Computed values

Q: What does r2SCAN with spin–orbit coupling give for holes in CaF₂ [Pnma, No. 62] (remark: The holes are so heavy that they may hop rather than move in bands, which the calculation assumes)?
A: The maximum S²σ/τ at 300 K is 20 ×10¹⁰ W/(m K² s), the maximum S²σ/τ at 600 K is 28 ×10¹⁰ W/(m K² s) and the maximum S²σ/τ at 900 K is 28 ×10¹⁰ W/(m K² s).